Calculated properties

Cu1 In4 Ir1 Sr2 (Amm2, #38)
functional: r2SCAN
elastic constant (C44): 27.2 GPa
elastic constant (C55): 26.0 GPa
elastic constant (C66): 52.9 GPa